DFT results

[r2SCAN+U and HSE06] monoclinic SrW₂O₆ [C2/m, no. 12]: maximum polar-mode LO frequency ω_LO = 772 cm⁻¹
[r2SCAN and r2SCAN+rVV10] monoclinic RbSc₅Te₈ [C2/m, no. 12]: maximum polar-mode LO frequency ω_LO = 274 cm⁻¹
[r2SCAN and r2SCAN+rVV10] Cs3ZnBr5 [I4/mcm]: maximum polar-mode LO frequency ω_LO = 231 cm⁻¹
[r2SCAN] Bi2O3 [P21/c]: maximum polar-mode LO frequency ω_LO = 614 cm⁻¹
[r2SCAN] monoclinic Sr₂NbN₃ [C2/c, no. 15]: maximum polar-mode LO frequency ω_LO = 916 cm⁻¹
[r2SCAN] LuBiO4 [P21/c]: maximum polar-mode LO frequency ω_LO = 679 cm⁻¹
[r2SCAN] Ca2ScNbO6 [P21/c]: maximum polar-mode LO frequency ω_LO = 751 cm⁻¹
[r2SCAN+U and HSE06] triclinic CuCoP₂O₇ [P1, no. 1]: maximum polar-mode LO frequency ω_LO = 1236 cm⁻¹
[r2SCAN] cubic Sr₂GaVO₆ [Fm3̄m, no. 225]: maximum polar-mode LO frequency ω_LO = 745 cm⁻¹
[r2SCAN] monoclinic Ba₂CrO₅ [C2/m, no. 12]: maximum polar-mode LO frequency ω_LO = 976 cm⁻¹
[r2SCAN+U and HSE06] O3-NaVS2 [R-3m]: maximum polar-mode LO frequency ω_LO = 381 cm⁻¹
[r2SCAN] Sr6CdZr(BO3)6 [R-3]: maximum polar-mode LO frequency ω_LO = 1373 cm⁻¹
[r2SCAN] Al5O6(BO3) [Cmc21]: maximum polar-mode LO frequency ω_LO = 1440 cm⁻¹
[PBEsol] monoclinic La₂YB₁₀O₁₉ [C2, no. 5]: maximum polar-mode LO frequency ω_LO = 1472 cm⁻¹
[r2SCAN and r2SCAN+rVV10] tetragonal AgIn₅Se₈ [P4̄2m, no. 111]: maximum polar-mode LO frequency ω_LO = 237 cm⁻¹
[r2SCAN+U+rVV10 and HSE06] orthorhombic CrOF [Cmcm, no. 63]: maximum polar-mode LO frequency ω_LO = 753 cm⁻¹
[r2SCAN+U and HSE06] MgFeTi4O10 [Amm2]: maximum polar-mode LO frequency ω_LO = 885 cm⁻¹
[r2SCAN] Zn3ScAlO6 [R3m]: maximum polar-mode LO frequency ω_LO = 736 cm⁻¹
[r2SCAN+U and HSE06] monoclinic AgMo₃O₆(PO₄)₂ [P2₁/m, no. 11]: maximum polar-mode LO frequency ω_LO = 1215 cm⁻¹
[r2SCAN] tetragonal Sr₄Sn₃O₁₀ [I4/mmm, no. 139]: maximum polar-mode LO frequency ω_LO = 783 cm⁻¹
[r2SCAN and r2SCAN+rVV10] orthorhombic GaSbS₃ [Pnma, no. 62]: maximum polar-mode LO frequency ω_LO = 411 cm⁻¹
[r2SCAN and r2SCAN+rVV10] P2S7 [P21/c]: maximum polar-mode LO frequency ω_LO = 706 cm⁻¹